DFT results

calcium metagermanate wollastonite, Cu atom occupying a Ge lattice site (site 2 of 3), 1 in every 6 substituted
functional: BEEF-vdW
net spin magnetization integrated over the cell: 3 Bohr magnetons
largest on-site spin moment: 0.985 Bohr magnetons

cubic Y2RuAg in Fm-3m
functional: r²SCAN
elastic constant C11: 142 GPa
elastic constant C12: 73.6 GPa
elastic constant C44: 35.5 GPa

Zr2Nb2SnGe in Cmcm
functional: GGA-PBEsol
compression modulus: 144 GPa

CaYAgZn in P4mm
functional: r²SCAN
absorption cross section per particle volume (C_abs/V) for a small sphere immersed in water, 400 to 700 nm: 31 μm²/μm³
absorption cross section per particle volume (C_abs/V) for a small sphere immersed in water, 700 to 1350 nm: 5.8 μm²/μm³

orthorhombic strontium monosilicide in Pnma
functional: r²SCAN
average Bader volume per Sr atom: 21.5 Å3
average Bader volume per Si atom: 33.6 Å3

rhombohedral Mg3CdHfO6 in R3m
functional: LDA
density of states N(E) averaged over approximately EF ± 0.4 eV: 0.283 states/eV per atom

monoclinic magnesium aluminate in Cm
functional: r²SCAN
theoretical min. direct gap: 5.51 eV

tetragonal BaSrZnN2 in I4mm
functional: r²SCAN
phonon free energy Fph(50 K): 41 meV atom⁻¹
phonon free energy Fph(100 K): 37 meV atom⁻¹
phonon free energy Fph(200 K): 18 meV atom⁻¹
phonon free energy Fph(298 K): -10 meV atom⁻¹
phonon free energy Fph(600 K): -138 meV atom⁻¹
phonon free energy Fph(1000 K): -365 meV atom⁻¹